According to r2SCAN with HSE06 band edges, N on Si's site in LiSi2N3 (space group Cmc21) has a zero-phonon line energy E_ZPL for capture of a hole by the defect with charge -2 of 3.91 eV, a lattice reorganization energy λ (h⁺ capture, initial q = -2) of 0.91 eV, an average phonon energy ⟨ħω⟩ for hole trapping at a defect of charge -2 of 107 meV, a Huang–Rhys factor (lower bound) for hole capture in the -2 charge state of 8.4, a classical nonradiative hole-trapping barrier (defect charge -2 before capture) of 2.49 eV and a luminescence band maximum for radiative capture of a hole by the defect with charge -2 of 3.00 eV.